compound  space group  case  method  remark  result
Rb2Cu3RhF12  R-3m  -  r2SCAN+U  -  Cu quadrupolar coupling constant CQ (absolute value) 113 MHz; frequency of the uppermost Cu NQR line 56.7 MHz; electric field gradient Vzz at Rh 22.2 ×10²¹ V/m²; rhodium electric field gradient (EFG) asymmetry parameter 0.12
SnNb3S6  P6322  holes  HSE06 with spin–orbit coupling  -  maximum S²σ/τ at 300 K 1.6 ×10¹⁰ W/(m K² s); maximum S²σ/τ at 600 K 6.4 ×10¹⁰ W/(m K² s); maximum S²σ/τ at 900 K 13 ×10¹⁰ W/(m K² s)
Sr2InTaO6  Fm-3m  -  r2SCAN meta-GGA  -  distance to the convex hull 38 meV atom⁻¹; cohesive energy 6.04 eV atom⁻¹; theoretical density 6.90 g cm⁻³; formation energy with SOC -2.937 eV atom⁻¹
C2N2Te  Cmce  -  DSH  -  calculated lowest direct band-gap energy E_dir 5.839 eV
P63/mmc CuAlO2(10-10) on I41/a SrWO4(001)  -  -  r2SCAN+rVV10  -  work of separation W_sep 0.556 J/m2; d_min (film–substrate) 2.42 Å; interface dipole (ID) 0.442 eV
GdP5  P21/m  -  r2SCAN meta-GGA  -  linear pressure coefficient of Eg -21.9 meV/GPa; calculated V(dE_g/dV) 1.40 eV; calculated logarithmic volume derivative of the minimum direct bandgap 2.51 eV; volume scaling exponent of the magnetic moment 0.00; K 63.7 GPa
CuMn2O4  I4_1/amd  -  r2SCAN meta-GGA  -  ε at σ_max in tension 16 %; σ_ideal for tension along a cube edge 15.9 GPa
MgSi0.875Ge0.125As2  I-42d  randomly mixed alloy  r2SCAN meta-GGA  -  avg. NN spacing (Ge–As) 2.43 Å; avg. NN spacing (Si–As) 2.36 Å
Ta3S2  Aem2  -  r2SCAN meta-GGA  -  averaged Ta self-IFC 269 N/m; averaged S self-IFC 197 N/m
La3Cu4Ga2  C2/m  -  r2SCAN meta-GGA  -  orbital-resolved DOS at EF for La 5d (eV⁻¹ per La atom) 0.95; orbital-resolved DOS at EF for La 4f (eV⁻¹ per La atom) 0.13; orbital-resolved DOS at EF for Cu 3d (eV⁻¹ per Cu atom) 0.10; orbital-resolved DOS at EF for Ga 4s (eV⁻¹ per Ga atom) 0.040; orbital-resolved DOS at EF for Ga 4p (eV⁻¹ per Ga atom) 0.97
Si0.3125Ge0.6875/Si0.71875Ge0.28125 on Si0.75Ge0.25(001)  -  -  HSE06 with spin–orbit coupling  -  conduction band discontinuity ΔEc (positive if higher in Si0.71875Ge0.28125) -0.175 eV; valence band discontinuity ΔEv (positive if higher in Si0.3125Ge0.6875) 0.420 eV; calculated Eg(Si0.3125Ge0.6875) 0.771 eV; calculated Eg(Si0.71875Ge0.28125) 1.02 eV
Ba2LaFe3O8  P4/mmm  -  r2SCAN+U  -  rigidity modulus 71.7 GPa; elastic modulus 184 GPa; ν 0.28; theoretical density 6.21 g cm⁻³; K 137 GPa; universal anisotropy index (5G_V/GR + KV/KR − 6) 0.63
Na2TlNbSe4  Fmm2  -  r2SCAN+rVV10  -  volume 27.0 Å3/atom
V6RuRh5  P2/m  -  r2SCAN meta-GGA  -  electronic density of states at the Fermi level N(EF) 0.65 per eV per atom
La2NiPt3As4  P-4m2  -  r2SCAN meta-GGA  -  imaginary part of the dielectric constant due to interband transitions at 0.5 eV 46; imaginary part of the dielectric constant due to interband transitions at 0.75 eV 48; imaginary part of the dielectric constant due to interband transitions at 1 eV 32; imaginary part of the dielectric constant due to interband transitions at 1.25 eV 18; imaginary part of the dielectric constant due to interband transitions at 1.5 eV 16; imaginary part of the dielectric constant due to interband transitions at 2 eV 15
IrGe/InAs(001) interface  -  -  r2SCAN with HSE06 band edges  this method failed a lab check: a barrier's change between two contacts on one III–V crystal; this method failed a lab check: a barrier's change between two nitrides or other such compounds on Si or Ge  Ec − EF at the interface -0.295 eV; EF − Ev at the interface 0.545 eV
Cu2As2Se5  C2/m  -  r2SCAN+rVV10  -  orbital-resolved DOS at EF for Cu 3d (eV⁻¹ per Cu atom) 0.32; orbital-resolved DOS at EF for As 4s (eV⁻¹ per As atom) 0.008; orbital-resolved DOS at EF for As 4p (eV⁻¹ per As atom) 0.063; orbital-resolved DOS at EF for Se 4p (eV⁻¹ per Se atom) 0.43
MgTaCoIr  F-43m  -  r2SCAN meta-GGA  -  total DOS at the Fermi energy calculated with SOC 0.31 per eV per atom; cohesive energy with SOC 5.52 eV atom⁻¹
Hg3Te2Cl2  I2_13  -  r2SCAN+rVV10  without LO-TO splitting  maximum zone-center phonon frequency (no LO-TO splitting) 185 cm^-1
Na2Ca3PuO6  C2/m  -  r2SCAN meta-GGA  -  distance to the convex hull 1 meV atom⁻¹; cohesive energy 5.30 eV atom⁻¹; theoretical density 5.13 g cm⁻³; formation energy with SOC -2.921 eV atom⁻¹
Ni5O6  C2/m  -  Boltzmann equation in r2SCAN+U  -  wave-like tunneling fraction of the lattice thermal conductivity at 300 K from the Boltzmann transport equation with r2SCAN+U 3.07 %; mean phonon Γ/ω (r2SCAN+U, 300 K) 1.5 %
PtSbP  P2_1/c  -  r2SCAN meta-GGA  -  intraband plasma frequency 1.58 eV; √⟨v_F²⟩ 4.81 ×10⁵ m/s; ρ·λ 97.8 ×10⁻¹⁶ Ω m²; smallest principal plasma frequency 1.46 eV; largest intraband plasma frequency 1.78 eV; ρ × λ (best axis) 82.1 ×10⁻¹⁶ Ω m²
α-quartz SiO2  P3221  B on Si's site next to Ga on Si's site  HSE06 hybrid DFT  -  binding energy (energy released on pairing) for B_{Si}^0 + Ga_{Si}^-1 ⇌ (B_{Si}–Ga_{Si})^-1 0.75 eV; binding energy (energy released on pairing) for B_{Si}^-1 + Ga_{Si}^-1 ⇌ (B_{Si}–Ga_{Si})^-2 -0.99 eV
CrAu8Ga2  C2/m  -  r2SCAN meta-GGA  -  mean net atomic charge of Cr from Bader analysis 1.03 e; mean net atomic charge of Au from Bader analysis -0.31 e; mean net atomic charge of Ga from Bader analysis 0.74 e